Simulation summary

PdGe2 (Pnnm) was studied in r2SCAN, where its bulk modulus equals 113 GPa.

Within r2SCAN, Rh3NiGa2 (P2/m) (with the lattice vectors of Rh3PtGa2) is found to have a lowest optical phonon at the zone centre (negative if imaginary) of 71.66 cm⁻¹.